{"compound": "CrB₃", "space_group": "R3̄m, rhombohedral", "method": "PBEsol+DMFT", "maximum PM-phase persistent d-shell moment [μ_B]": 0.051, "largest instantaneous d-shell magnetic moment [μ_B]": 1.849, "mass enhancement factor": 1.160}
{"compound": "PaTl₂LiS₄", "space_group": "P2/m, monoclinic", "method": "r2SCAN+rVV10", "m_e* [m0]": 2.30}
{"compound": "ordered MgS₀.₂₅Se₀.₂₅Te₀.₅", "space_group": "P3m1, trigonal", "method": "PBEsol", "m_e* [m0]": 0.20}
{"compound": "cubic BeSe(110) on top of cubic CuCl(110)", "method": "r2SCAN+rVV10 with HSE06 band edges", "remark": "not checked against measurements", "valence-band edge of BeSe above that of CuCl [eV]": -0.25, "conduction-band edge of BeSe above that of CuCl [eV]": 0.72}
{"compound": "ScCu₃O₃", "space_group": "P2/c, monoclinic", "method": "r2SCAN", "ΔH_f [eV/atom]": -1.62}
{"compound": "YKGeS₄", "space_group": "P2₁, monoclinic", "system": "T = 600 K", "method": "r2SCAN+rVV10", "a-axis κ_ph within one 100 nm crystallite [W/m·K]": 0.82, "κ_L along b in a single 100 nm grain [W/m·K]": 0.72, "lattice thermal conductivity along the c axis within a single 100 nm grain [W/m·K]": 0.40}
{"compound": "InAu₈Cu₂", "space_group": "C2/m, monoclinic", "method": "r2SCAN", "density of states at the Fermi energy including spin-orbit interaction [per eV per atom]": 0.29}
{"compound": "TlCuSeO₅H", "space_group": "P2₁/m, monoclinic", "method": "r2SCAN shifted to the HSE06 gap", "n(0)": 1.84, "ε_∞": 3.40, "real refractive index (589 nm)": 1.88, "optical anisotropy Δn in the long-wavelength limit": 0.072, "birefringence Δn at 589 nm": 0.083, "Abbe's number": 35}
{"compound": "perovskite PrScO₃(100) on top of cubic ZnSe(110)", "method": "r2SCAN+rVV10 with HSE06 band edges", "remark": "4f levels left out", "valence-band edge of PrScO₃ above that of ZnSe [eV]": -2.03, "conduction-band edge of PrScO₃ above that of ZnSe [eV]": 1.70}
{"compound": "SnPbSr₂Se₄", "space_group": "P2/m, monoclinic", "method": "r2SCAN+rVV10", "energy separation between the two highest valence bands [eV]": 0.62}
{"compound": "CsBrF6", "space_group": "R-3", "system": "(14-50) surface, ending in 2 F (out of CsBrF6) over CsBrF4 (out of CsBrF6) and CsBrF6", "method": "r2SCAN", "direction-averaged surface stress (tensile positive) [N/m]": 0.1}
{"compound": "SnHfF₆", "space_group": "C2/m, monoclinic", "method": "r2SCAN with spin–orbit coupling", "spin splitting ΔE_VB [meV]": 0.00, "k-linear spin-splitting coefficient of the valence band [eV Å]": 0.00, "conduction-electron spin splitting [meV]": 0.00, "coefficient α of the linear-in-k spin splitting in the conduction band [eV Å]": 0.00}